Crystal & Symmetry & Functional & Result \\
\hline
Hf3Mn2Si3 & P63/mcm & DFT-r2SCAN & unit cell volume (16 atoms) 257.0 Å³ \\
In1 Na3 P2 & Ibam, no. 72 & DFT-r2SCAN & volume of the conventional unit cell (24 atoms) 592.6 Å³ \\
dicesium trisulfide & Cmc21, no. 36 & r2SCAN+rVV10 & volume of the conventional unit cell 667.4 Å³; number of formula units Z 4 \\
Bi1 Cd1 In1 Mg1 & Pmmm, no. 47 & mBEEF & unit-cell volume 99.54 Å³; number of atoms in the cell 4 \\
Cu1 Si1 Ti1 & P63/mmc, no. 194 & HSE12s & unit cell volume (6 atoms) 81.26 Å³ \\
Ni2 Ti1 Zn1 & Fm-3m, no. 225 & DFT-r2SCAN & unit cell volume 196.8 Å³; number of formula units Z 4 \\
cesium hydrogen selenide & Pnna, no. 52 & DFT-HSE06 & cell volume V 711.4 Å³; number of atoms in the cell 24; volume per atom 29.64 Å³ \\
Al2 Pt5 Y1 & I4/mmm, no. 139 & DFT-r2SCAN & cell volume 252.6 Å³; number of formula units Z 2; volume per atom 15.79 Å³ \\
Sc2Se3 & Pnma & AM05 & unit-cell volume (20 atoms) 412.2 Å³; volume per atom 20.61 Å³ \\
Ba5 O6 Sr1 & C2/m, no. 12 & DFT-r2SCAN & unit cell volume 494.2 Å³; number of atoms in the cell 24; volume per atom 20.59 Å³ \\
Mn1 N2 Ta1 & Cmcm, no. 63 & DFT-r2SCAN & volume of the unit cell (Z = 4) 164.0 Å³; volume per atom 10.25 Å³ \\
c-Zr3N4 & I-43d & DFT (LDA) & cell volume 295.1 Å³; number of formula units Z 4 \\